Simulation summary

When Cu5P2 in Ibam is calculated with r2SCAN, the calculated density is 7.28 g/cm³, the signed distance to the hull of all other phases (positive above) is 71 meV atom⁻¹, the cohesion energy is 3.78 eV/atom and the density of states at the Fermi energy is 0.26 per eV per atom.
When Li2CoP2 in P-4m2 is calculated with r2SCAN, the calculated density is 2.91 g/cm³, the cohesion energy is 3.22 eV/atom and the density of states at the Fermi energy is 0.517 per eV per atom.